| formula | space group | case | method | remark | result |
|---|---|---|---|---|---|
| ScI3 | R-3 | Hf on Sc's site | r2SCAN+rVV10 with HSE06 band edges | further charges may be stable | zero phonon line (hole capture at charge 0) 2.23 eV; relaxation energy (hole capture at charge 0) 0.48 eV; mean phonon energy (hole capture at charge 0) 20 meV; lower bound on the Huang Rhys factor (hole capture at charge 0) 24.4; classical barrier to nonradiative capture (hole capture at charge 0) 1.61 eV; emission peak if radiative (hole capture at charge 0) 1.75 eV |
| orthorhombic Ba6Pd3O | Cmc21 | - | r²SCAN | - | volume 37.1 Å³ per atom |
| tetragonal ordered W1.5Mo0.5Cr(110) | P4/mmm | 8.6-Å-thick slab | HSE06 | - | calculated band gap 0.00 eV |
| Sr4ZnO5 | I4 | on the lattice of Ca4ZnO5 | HSE06 | - | calculated smallest direct gap 4.876 eV |